Calculated properties

Formula; Space group; Method; Remark; Result
HfSiC₂; P6₃mc; PET-MAD-S 1.6 (machine-learned potential); -; "unit-cell volume 104.9 Å³; number of formula units Z 2"
HgUBr₃; R3̄; r2SCAN+rVV10; -; "unit cell volume (hexagonal axes) 1096 Å³; number of atoms in the cell 30"
NbVO₄; Cmcm; r2SCAN meta-GGA; -; cell volume V (24 atoms) 310.0 Å³
CaAuBi; P6₃mc; DFT (PBEsol); -; "volume of the conventional unit cell 152.8 Å³; number of atoms in the cell 6; volume per atom 25.47 Å³"
chalcopyrite ZnSiP2; I-42d; HSE12s; -; unit cell volume (Z = 4) 305.6 Å³
GaSi₆P; R3m; r2SCAN meta-GGA; -; unit cell volume (hexagonal axes, 24 atoms) 483.6 Å³
LiMg₂Ir₃Ni₃Ga₃; Imm2; r2SCAN meta-GGA; -; "unit cell volume 311.2 Å³; number of atoms in the cell 24"
YAuCuSi₂; I4̄m2; r2SCAN meta-GGA; -; "unit cell volume 169.5 Å³; number of atoms in the cell 10"
ordered W₀.₇₅Mo₀.₂₅O₃; Cm; DFT (PBEsol); -; "cell volume (32 atoms) 446.6 Å³; volume per atom 13.96 Å³"
Na₆O(SO₃)(SO₄); R3m; r2SCAN meta-GGA; -; unit cell volume (hexagonal axes, 48 atoms) 663.8 Å³
PbCuNiF6; P21; r2SCAN meta-GGA; -; conventional cell volume (Z = 2) 248.0 Å³
AuAlS2; P-3m1; LAK; -; "unit cell volume 74.04 Å³; number of atoms in the cell 4; volume per atom 18.51 Å³"
SnGeO3; R-3; DFT (PBEsol); -; "conventional cell volume (hexagonal axes) 448.5 Å³; number of atoms in the cell 30"
Bi2Se3; C2/m; r2SCAN+D3(BJ); -; "unit cell volume 290.3 Å³; number of atoms in the cell 10"
Cs₂PbCl₂I₂; I4/mmm; r2SCAN meta-GGA; -; unit cell volume (14 atoms) 622.8 Å³
HfSi₄CGe₄; R3m; DFT (PBEsol); -; "unit cell volume (hexagonal axes) 563.2 Å³; number of atoms in the cell 30"
YSc2Rh3Ni3In3; Imm2; SevenNet-l3i5 (machine-learned potential); -; "cell volume V 404.7 Å³; number of atoms in the cell 24; volume per atom 16.86 Å³"
BaSrLuBiO₆; Pc; r2SCANh; -; "unit-cell volume (20 atoms) 298.2 Å³; volume per atom 14.91 Å³"
BaGe4O9; P321; MACE-MPA-0 (machine-learned potential); -; unit cell volume (Z = 3) 580.7 Å³
SbP₃S₂Se₄; Cm; DFT-LDA; -; unit cell volume (Z = 2) 420.2 Å³
Mg₅ZnSe₃Te₃; P3m1; DFT (PBEsol); -; cell volume (Z = 1) 345.4 Å³
PrCoB₃C; Pbam; DFT (PBE); -; volume of the conventional unit cell (Z = 4) 244.6 Å³
CaAgF5; P-1; r2SCAN meta-GGA; -; "cell volume V (14 atoms) 226.9 Å³; volume per atom 16.21 Å³"
Ta₃CN₂; Imm2; DFT (PBEsol); -; "unit cell volume 275.6 Å³; number of atoms in the cell 24"
NaCu₂NbS₄; Ama2; r2SCAN meta-GGA; -; cell volume V (32 atoms) 765.1 Å³
Zn2HgSSe2; Cmc21; DFT (PBEsol); -; "volume of the conventional unit cell (Z = 4) 558.1 Å³; volume per atom 23.25 Å³"
zinc blende InSb; F4̄3m; DFT (PBEsol); -; "conventional cell volume 277.4 Å³; number of formula units Z 4; volume per atom 34.68 Å³"
TaNbO₅; Pm; PET-OMat-S (machine-learned potential); -; "unit-cell volume 100.0 Å³; number of atoms in the cell 7"
LuVCo4; F-43m; MACE-MPA-0 (machine-learned potential); -; "cell volume V 324.6 Å³; number of atoms in the cell 24"
Ge5SSe3Te; R3m; DFT-LDA; doubtful: it relaxed to a cell whose proportions differ from the given one's by over 8%; "volume of the conventional unit cell (hexagonal axes) 669.9 Å³; number of atoms in the cell 30"
Hf₃B₂N₂; P6̄m2; r2SCAN meta-GGA; -; "conventional cell volume 76.09 Å³; number of formula units Z 1"
ZrPtGe2; P4/nmm; HSE06 hybrid DFT; -; "cell volume 137.7 Å³; number of atoms in the cell 8"